Computed values

Task: estimate the DFT (PBE) result for Li2BeF4 (space group Fd-3m, no. 227).
Answer: density 2.70 g/cm³, energy above competing phases 53 meV/atom and cohesive energy 4.72 eV/atom

Q: What does r2SCAN meta-GGA give for rock-salt SnSb?
A: The density is 6.92 g/cm³, the cohesive energy is 2.88 eV/atom and the states at Fermi level is 0.376 per eV per atom.
Measurements on it find a density of 6.94 g/cm³ (B1).

Q: What does r2SCAN meta-GGA give for LaSi (space group Cmcm, no. 63)?
A: The density is 5.37 g/cm³, the energy above competing phases is -33 meV/atom, the cohesive energy is 5.11 eV/atom and the states at Fermi level is 0.75 per eV per atom.
As measured, LaSi (orthorhombic, Pnma) has a density of 5.386 g/cm³ (X-ray density).

Q: What does r2SCAN+rVV10 give for CsTlF3 (space group C2/m, no. 12)?
A: The density is 6.17 g/cm³, the energy above competing phases is 0 meV/atom and the cohesive energy is 3.64 eV/atom.